Q: What does r2SCAN meta-GGA give for Sc2ZrSn (space group P4/mmm)?
A: The optical reflectivity R at 450 nm is 49 %, the optical reflectivity R at 550 nm is 45 %, the optical reflectivity R at 633 nm is 43 % and the optical reflectivity R at 650 nm is 45 %.

Q: What does r2SCAN+rVV10 give for CuBi (space group Pmma)?
A: The optical reflectivity R at 450 nm is 58 %, the optical reflectivity R at 550 nm is 56 %, the optical reflectivity R at 633 nm is 59 % and the optical reflectivity R at 650 nm is 59 %.

Q: What does r2SCAN meta-GGA give for MoCo<sub>5</sub> (space group P-62m)?
A: The optical reflectivity R at 450 nm is 63 %, the optical reflectivity R at 550 nm is 62 %, the optical reflectivity R at 633 nm is 61 % and the optical reflectivity R at 650 nm is 61 %.

Task: estimate the r2SCAN meta-GGA result for Dy<sub>2</sub>Au<sub>2</sub>In (space group P4/mbm).
Answer: optical reflectivity R at 450 nm 49 %, optical reflectivity R at 550 nm 46 %, optical reflectivity R at 633 nm 65 % and optical reflectivity R at 650 nm 66 %